Task: estimate the PBEsol result for Zn2Hg4S3Se3 [#156] (-2.25% biaxial strain parallel to (0001)).
Answer: lowest optical-branch frequency at the BZ center (negative for an imaginary mode) 15.82 1/cm

Task: estimate the r²SCAN+rVV10 result for CsAgAl2Cl8 [P-3].
Answer: formation energy from the elements -1.81 eV atom⁻¹

Task: estimate the SevenNet-l3i5 (machine-learned potential) result for Ni2CaP4 [#70] (remark: without LO-TO splitting).
Answer: top zone-centre optical mode 450 1/cm

Q: What does r2SCAN give for CuYbGe [#194]?
A: The lightness (L*) is 83, the CIE a* is -1, the CIE b* is 9 and the CIE 1976 a,b chroma is 9.

Q: What does r2SCAN give for PdMo4Ta5 [#123]?
A: The average volume per atom is 16.7 Å³ per atom.

Task: estimate the rVV10 result for Bi2AsPSe8 [#1].
Answer: formation energy from the elements -0.08 eV atom⁻¹

Task: estimate the PBEsol result for I at the Se position (I_{Se}) in SnCu2MgSe4 [#111] (sublattice concentration 1/16).
Answer: substitution energy 0.39 eV

Task: estimate the r2SCAN result for Ba3In(BO3)3 [R-3].
Answer: E above hull 0.0 meV per atom, cohesive energy of the solid 6.12 eV atom⁻¹ and crystallographic density D_x 5.27 g/cm³

Task: estimate the r2SCAN result for CuP4O11 [P-1].
Answer: E above hull 0.0 meV per atom, cohesive energy of the solid 5.08 eV atom⁻¹ and crystallographic density D_x 3.06 g/cm³

Task: estimate the LDA result for Al3Ni2Co [#123] (with the lattice vectors of CoNi2Ga3).
Answer: calculated E_gap 0.00 eV

Q: What does r2SCAN give for Zn9Cu2Y [#141]?
A: The crystallographic density D_x is 7.57 g/cm³, the decomposition energy (negative if stable) is -10 meV per atom, the cohesive energy of the solid is 2.37 eV atom⁻¹ and the electronic DOS g(E_F) is 0.22 per eV per atom.

Q: What does r2SCAN give for RuTiP [#189]?
A: The absorptive part of the interband relative permittivity at 0.5 eV is 58, the absorptive part of the interband relative permittivity at 0.75 eV is 37, the absorptive part of the interband relative permittivity at 1 eV is 26, the absorptive part of the interband relative permittivity at 1.25 eV is 26, the absorptive part of the interband relative permittivity at 1.5 eV is 25 and the absorptive part of the interband relative permittivity at 2 eV is 26.

Task: estimate the r²SCAN+rVV10 shifted to the HSE06 gap result for PbTlRbBr6 [#149].
Answer: calculated offset of the absorption onset above the band gap 0.35 eV, direct-transition absorption onset at α = 10 × 10⁴ cm⁻¹ 3.37 eV, optical absorption coefficient for vertical transitions at a wavelength of 589 nm 0.00 per μm and maximum theoretical PV efficiency for a 0.5-micrometer-thick absorber (direct absorption only) 6.8 %

Q: What does r2SCAN give for CuVP2O8 [#11]?
A: The elastic stiffness constant C11 is 102 GPa, the elastic stiffness constant C12 is 0.8 GPa, the elastic stiffness constant C13 is 36.8 GPa, the elastic stiffness constant C22 is 185 GPa, the elastic stiffness constant C23 is -8.6 GPa and the elastic stiffness constant C33 is 136 GPa.

Task: estimate the r2SCAN result for InPd4MgSc2 [#123].
Answer: D(E_F) 0.53 per eV per atom

Task: estimate the r²SCAN+rVV10 result for C16H12Cu2HgI4N2S [#15].
Answer: principal EFG component V_zz at the N site -5.29 ×10²¹ V/m², EFG asymmetry parameter η at the N site 0.24, size of the N NMR quadrupolar coupling C_Q 2.61 MHz, highest nuclear quadrupole resonance frequency of nitrogen 2.11 MHz, principal EFG component V_zz at the Cu site -4.23 ×10²¹ V/m² and EFG asymmetry parameter η at the Cu site 0.28

Task: estimate the r2SCAN result for the (101) surface of Mg2CdZnS4 [I-42m] (ending in half a plane of Mg over S, from the bulk band edges).
Answer: surface ionization energy 6.24 eV

Task: estimate the MS0 result for AgAsCO [P21/m].
Answer: electron effective mass m* 0.59 m₀

Task: estimate the HSE06+D3(BJ) result for a 2D form of VZr2Te6 [#12] (1 monolayer).
Answer: E_vac − E_F 5.50 eV

Q: What does r²SCAN+rVV10 give for C20H32Cl9In3P4 [#1]?
A: The first-order pressure coefficient of the electronic gap is 31.7 meV/GPa, the calculated band gap volume deformation potential is -0.32 eV, the calculated dE_g^dir/d ln V is -0.31 eV and the bulk modulus B is 10.0 GPa.

Q: What does r²SCAN+U give for Mn13Cu11O32 [#12]?
A: The modulus of rigidity is 55 GPa and the E-modulus is 149 GPa.

Task: estimate the r2SCAN result for Al4PtNiCo4Ir2Ti4 [#121] (+2% [001] uniaxial strain, lateral dimensions fixed).
Answer: density of states within about 0.4 eV of the Fermi energy 0.331 states/eV per atom, near-E_F spin polarization 72.74 %, maximum local spin moment 1.479 μB, ΔE vs. the undeformed cell 4.195 meV per atom and uniaxial tensile stress (negative in compression) 5.302 GPa

Task: estimate the r2SCAN result for the (10-10) surface of Sc5Ga3 [P63/mcm] (ending in ScGa over Sc).
Answer: E_vac − E_F 3.64 eV

Task: estimate the HSE06 result for ZrTiB4 [P6/mmm].
Answer: density of states within about 0.2 eV of the Fermi energy 0.112 states/eV per atom

Task: estimate the HSE06 result for diffusion of interstitial Zr in monoclinic HfO2 (+4 charge state).
Answer: [1 0 0] migration barrier 2.29 eV

Task: estimate the r2SCAN result for BiInTi4N2 [#187].
Answer: N(E_F) with SOC 0.63 per eV per atom

Q: What does r²SCAN+rVV10 give for glassy (PbO)0.75(Ga2O3)0.25 (remark: a learned potential made the glass)?
A: The harmonic heat capacity at 100 K is 0.148 J/(g K), the harmonic heat capacity at 150 K is 0.192 J/(g K), the harmonic heat capacity at 200 K is 0.224 J/(g K), the harmonic heat capacity at 250 K is 0.247 J/(g K), the harmonic heat capacity at 300 K is 0.264 J/(g K) and the harmonic heat capacity at 400 K is 0.284 J/(g K).

Q: What does r2SCAN give for Sn2InIr2RhY3 [#38]?
A: The average atomic basin volume of yttrium from Bader analysis is 14.9 Å^3, the average atomic basin volume of rhodium from Bader analysis is 21.9 Å^3, the average atomic basin volume of iridium from Bader analysis is 28.3 Å^3, the average atomic basin volume of indium from Bader analysis is 21.5 Å^3 and the average atomic basin volume of tin from Bader analysis is 22.4 Å^3.

Q: What does r2SCAN give for SrY2PtO6 [P21/c]?
A: The E above hull is 126 meV per atom, the cohesive energy of the solid is 5.97 eV atom⁻¹, the crystallographic density D_x is 6.70 g/cm³ and the E_form (SOC) is -2.706 eV atom⁻¹.

Task: estimate the r2SCAN result for cubic double perovskite BiBa2SbO6.
Answer: first-order pressure coefficient of the electronic gap 13.3 meV/GPa, calculated band gap volume deformation potential -1.79 eV, calculated dE_g^dir/d ln V -3.32 eV and bulk modulus B 134 GPa

Task: estimate the HSE06 result for Pu2BaO4 [#227].
Answer: calculated E_gap 1.16 eV

Q: What does r2SCAN give for the (110) facet of Be13Gd [#226] (terminated by a half layer of GdBe over Be)?
A: The E_vac − E_F is 3.81 eV.